We ran DFT (r2SCAN) on RbLi(NO3)2 in P21 and found that its conventional cell volume is 288.6 Å³ and its number of atoms in the cell is 20.
When YNbSi (yttrium niobium silicide) in P4/nmm is calculated with MACE-MPA-0 (machine-learned potential), the unit-cell volume is 125.8 Å³, the number of atoms in the cell is 6 and the volume per atom is 20.97 Å³.
We ran DFT (r2SCAN) on intermetallic LaGdAl₄ in F4̄3m and found that its volume of the conventional unit cell (24 atoms) is 515.5 Å³ and its volume per atom is 21.48 Å³.
When Zr₂CoGe₂ (zirconium cobalt germanide) in C2/m is calculated with SevenNet-0 (machine-learned potential), the cell volume V (20 atoms) is 341.8 Å³ and the volume per atom is 17.09 Å³.
When BaTeI in Immm is calculated with hybrid DFT (HSE06), the unit cell volume (12 atoms) is 537.6 Å³.
When LiAlTe2 in R3m is calculated with DFT (PBE), the volume of the unit cell (hexagonal axes, Z = 3) is 366.6 Å³.
When Bi₂I₅Br in P1 is calculated with r2SCAN+D3(BJ), the cell volume V is 339.5 Å³ and the number of formula units Z is 1.
We ran hybrid DFT (HSE06) on low-BaSi₂O₅ and found that its unit cell volume is 488.3 Å³ and its number of atoms in the cell is 32.
We ran DFT (r2SCAN) on AlCd₂Mg₅TlSe₈ in P2₁/m and found that its volume of the unit cell (34 atoms) is 923.1 Å³ and its volume per atom is 27.15 Å³.
We ran PET-OMAD-S (machine-learned potential) on SnPb2Si in P3m1 and found that its unit cell volume is 134.8 Å³, its number of atoms in the cell is 4 and its volume per atom is 33.71 Å³.
We ran DFT (r2SCAN) on CaCsHF₂ in P4/mmm and found that its unit cell volume is 93.30 Å³ and its number of formula units Z is 1.
We ran DFT (r2SCAN) on antiperovskite Mg₃AsN and found that its unit cell volume (Z = 1) is 74.30 Å³.
When rutile VO₂ in P4₂/mnm is calculated with SevenNet-0 (machine-learned potential), the conventional cell volume (Z = 2) is 62.14 Å³.
When C₃N₄ in P6₃/m is calculated with DFT (r2SCAN), the cell volume V is 85.96 Å³ and the number of formula units Z is 2.
We ran r2SCAN+U+rVV10 on RbCu2OsCl8 in P-1 and found that its unit cell volume (Z = 1) is 300.4 Å³.
When intermetallic TiAgCu₄ in F4̄3m is calculated with DFT (PBEsol), the conventional cell volume (Z = 4) is 310.8 Å³.
We ran r2SCAN+SOC on intermetallic Hf₅In₄Al in P4/mmm and found that its volume of the conventional unit cell (10 atoms) is 207.4 Å³ and its volume per atom is 20.74 Å³.
We ran DFT (r2SCAN) on BaAg2SnSe4 in I222 and found that its volume of the unit cell is 458.1 Å³ and its number of atoms in the cell is 16.
When PaON in Pnma is calculated with DFT (r2SCAN), the unit cell volume is 151.3 Å³ and the number of formula units Z is 4.
We ran r2SCAN+rVV10 on intermetallic Mn₂TiSn in Fm3̄m and found that its unit cell volume (16 atoms) is 255.7 Å³.
We ran DFT (r2SCAN) on NaCuMgTe₂ (sodium copper magnesium telluride) in P3m1 and found that its cell volume is 136.0 Å³ and its number of atoms in the cell is 5.
We ran SevenNet-0+D3(BJ) (machine-learned potential) on In2SeS in R3m and found that its unit cell volume (hexagonal axes) is 332.5 Å³, its number of formula units Z is 3 and its volume per atom is 27.71 Å³.
When MgWO4 in C2/c is calculated with rVV10, the unit-cell volume (Z = 4) is 291.0 Å³.
We ran DFT (PBEsol) on MnGa in P213 and found that its cell volume V (8 atoms) is 103.8 Å³.
We ran SevenNet-l3i5 (machine-learned potential) on FePd4Ni4 in C2/m and found that its cell volume is 234.6 Å³ and its number of formula units Z is 2.
We ran BLYP on intermetallic Hf₂Au in I4/mmm and found that its volume of the unit cell is 128.8 Å³ and its number of atoms in the cell is 6.
We ran GFN1-xTB (tight binding) on Ag and found that its conventional cell volume is 75.71 Å³ and its number of atoms in the cell is 4.
We ran DFT (r2SCAN) on ilmenite CdSnO3 in R-3 and found that its cell volume (hexagonal axes) is 390.1 Å³ and its number of formula units Z is 6.
When MgIn2 in I4/mmm is calculated with r2SCAN+rVV10, the cell volume V is 141.0 Å³ and the number of atoms in the cell is 6.
When PbCaO₂S in P4mm is calculated with DFT (PBEsol), the volume of the conventional unit cell (5 atoms) is 91.87 Å³.
We ran DFT (PBEsol) on MgCa₂AsN in P4/mmm and found that its volume of the unit cell is 94.05 Å³, its number of formula units Z is 1 and its volume per atom is 18.81 Å³.
When SrBaNF in R3m is calculated with PET-MAD-S 1.6 (machine-learned potential), the volume of the conventional unit cell (hexagonal axes, Z = 3) is 249.3 Å³.